Simulation summary

When the point defect Ti_Si in melt-quenched amorphous silicon-nitrogen (42.9 at.% Si and 57.1 at.% N) (site-averaged) is calculated with r²SCAN (remark: the same calculation in HSE06 failed its lab check in oxides; a learned potential made the glass), the E(+/0) - E_VBM is -0.22 eV, the E(0/-) - E_VBM is 2.47 eV, the E(-/2-) - E_VBM is 2.47 eV and the E(0/2-) - E_VBM is 2.47 eV. When ordered Zr0.5Ti0.5Sb0.5P0.5 [P-3m1, No. 164] is calculated with r²SCAN, the G is 71.2 GPa, the elastic modulus is 178 GPa, the Poisson's ratio σ is 0.25, the theoretical density is 6.16 g/cc, the hydrostatic bulk modulus is 120 GPa and the A_U is 0.77. We ran EAM (force field) on Fe3CoPt2 [P2/m, No. 10] (ε_biax = -3.6% in the (010) plane, all other strains zero) and found that its strain energy is 42.84 meV per atom and its ⟨σ_∥⟩ (tension positive) is -16.79 GPa. We ran HSE06+D3 on C8H12Cl4N4O2V2 [P-1] (at 2 GPa) and found that its computed VBM–CBM gap is 4.02 eV.